Simulation summary

body-centered cubic W(110)/orthorhombic Y3Ge4(001) junction | r2SCAN+rVV10 | work of separation W_sep: 3.36 J m-2 | minimum distance across the interface d_min: 2.48 Å | CPD: 0.518 eV
orthorhombic V2B3(010)/hexagonal Ta2GaC(0001) junction | r2SCAN+rVV10 | work of separation W_sep: 5.12 J m-2 | minimum distance across the interface d_min: 2.53 Å | CPD: -1.13 eV
cubic TmMg(111)/rhombohedral InF3(0001) junction | r2SCAN+rVV10 (remark: this method failed a lab check: work of separation) | work of separation W_sep: 3.87 J m-2
trigonal Ag2BaS2(0001)/β-ZrMo2O8(20-1) junction | r2SCAN+rVV10 | work of separation W_sep: 0.570 J m-2 | minimum distance across the interface d_min: 2.45 Å | interface dipole: -1.24 eV
SiO2(110) [I-42d]/hexagonal InN(10-10) junction | r2SCAN+rVV10 | work of separation W_sep: 1.54 J m-2 | minimum distance across the interface d_min: 1.72 Å | interface dipole: 0.35 eV
orthorhombic ScSi(111)/tetragonal CrO2(110) junction | r2SCAN+rVV10 | work of separation W_sep: 3.78 J m-2 | minimum distance across the interface d_min: 1.66 Å | CPD: -1.91 eV
cubic KMgF3(100)/cubic BaO(100) junction | r2SCAN+rVV10 | work of separation W_sep: 1.88 J m-2 | minimum distance across the interface d_min: 2.06 Å | interface dipole: 1.37 eV
CuAu-I-type MnPt(110)/cubic CoSi2(110) junction | r2SCAN+rVV10 | work of separation W_sep: 3.82 J m-2 | minimum distance across the interface d_min: 2.34 Å | CPD: -0.452 eV